Simulation summary

With r2SCAN, we obtain for AgBiSb2Te4 in I4/mmm a volume of the conventional unit cell (16 atoms) of 488.1 Å³.
Calculations on ordered Zr0.5Ti0.5NbN2 in Pmm2 with r2SCAN yield a volume of the conventional unit cell (8 atoms) of 85.81 Å³.
Calculations on AlNb2Mo in Immm with r2SCAN yield a volume of the conventional unit cell (8 atoms) of 134.8 Å³.
Calculations on Ti4VRu3 in Pmmm with r2SCAN yield a volume of the conventional unit cell (Z = 1) of 117.8 Å³.
Calculations on Y2ZrC2N in C2/m with PET-OMat-S (machine-learned potential) yield a volume of the conventional unit cell (24 atoms) of 352.3 Å³.
With r2SCAN, we obtain for Ag2GeS3 in Cc a volume of the conventional unit cell of 532.1 Å³ and a number of atoms in the cell of 24.
Calculations on ordered PbZr0.5Ti0.5O3 in P4mm with MACE-MPA-0 (machine-learned potential) yield a volume of the conventional unit cell of 146.8 Å³ and a number of atoms in the cell of 10.
Calculations on ZrTiNb in P3m1 with PBE yield a volume of the conventional unit cell of 58.41 Å³, a number of formula units Z of 1 and a volume per atom of 19.47 Å³.
Calculations on Cs2Tb6N2Te7 in C2/m with r2SCAN+rVV10 yield a volume of the conventional unit cell of 1110 Å³ and a number of atoms in the cell of 34.
Calculations on Tl2Bi2Te3Se in Cm with PET-OMAD-S (machine-learned potential) yield a volume of the conventional unit cell (16 atoms) of 516.7 Å³ and a volume per atom of 32.30 Å³.
Calculations on MgIn3 in I4/mmm with LDA yield a volume of the conventional unit cell of 188.5 Å³, a number of formula units Z of 2 and a volume per atom of 23.57 Å³.
With r2SCAN+U+rVV10, we obtain for MoF5 in C2/m a volume of the conventional unit cell of 640.3 Å³ and a number of formula units Z of 8.
Calculations on LaNi2Si2 in I4/mmm with PBEsol yield a volume of the conventional unit cell of 158.7 Å³ and a number of atoms in the cell of 10.
Calculations on Y2MgGa2 in P4/mbm with r2SCAN yield a volume of the conventional unit cell of 233.2 Å³ and a number of formula units Z of 2.
With HSE06, we obtain for Ba2ZnO2BrCl in Cm a volume of the conventional unit cell of 342.5 Å³ and a number of formula units Z of 2.
With r2SCAN, we obtain for TmTa3O6 in R32 a volume of the conventional unit cell (hexagonal axes) of 373.8 Å³ and a number of atoms in the cell of 30.
Calculations on Ga2CrTeO8 in Cmmm with TM yield a volume of the conventional unit cell (24 atoms) of 248.3 Å³.
Calculations on K2ZnSn2Se6 in P4/ncc with HSE06 yield a volume of the conventional unit cell of 1394 Å³ and a number of formula units Z of 4.
With PBE, we obtain for InBP2 in P3m1 a volume of the conventional unit cell of 221.4 Å³, a number of atoms in the cell of 12 and a volume per atom of 18.45 Å³.
Calculations on InGa2AlTe4 in P3m1 with PBE+D3(BJ) yield a volume of the conventional unit cell of 499.4 Å³ and a number of formula units Z of 2.
Calculations on Cs2UTe4 in I4/mmm with r2SCAN+rVV10 yield a volume of the conventional unit cell of 650.3 Å³ and a number of formula units Z of 2.
Calculations on CsHBrCl in Ima2 with r2SCAN+rVV10 yield a volume of the conventional unit cell of 501.8 Å³ and a number of formula units Z of 4.
With r2SCAN+rVV10, we obtain for Mg2IrGa in F-43m a volume of the conventional unit cell (16 atoms) of 247.0 Å³.
Calculations on BaLiPt in P4/nmm with SOGGA yield a volume of the conventional unit cell (6 atoms) of 138.6 Å³.
With r2SCAN, we obtain for Mg3CuGa3 in C2/m a volume of the conventional unit cell of 510.2 Å³ and a number of atoms in the cell of 28.
Calculations on TmCoNi3B4 in Pmn2_1 with PBE yield a volume of the conventional unit cell of 176.0 Å³ and a number of atoms in the cell of 18.
With vdW-DF-C09, we obtain for SrPtGa in P-6m2 a volume of the conventional unit cell of 70.37 Å³ and a number of atoms in the cell of 3.
With r2SCAN+rVV10, we obtain for Ca2Ni2Zn in Immm a volume of the conventional unit cell (10 atoms) of 186.5 Å³.
With r2SCAN, we obtain for Rb2CaCd2Te4 in C2/m a volume of the conventional unit cell (Z = 2) of 661.8 Å³ and a volume per atom of 36.77 Å³.
With r2SCAN, we obtain for V3In in Pm-3n a volume of the conventional unit cell of 121.0 Å³ and a number of atoms in the cell of 8.
With PBEsol, we obtain for Ni2CuAl in Fmmm a volume of the conventional unit cell (16 atoms) of 179.1 Å³.
With PET-MAD-S 1.6 (machine-learned potential), we obtain for Sc4Au2HgAl in C2/m a volume of the conventional unit cell of 319.7 Å³, a number of atoms in the cell of 16 and a volume per atom of 19.98 Å³.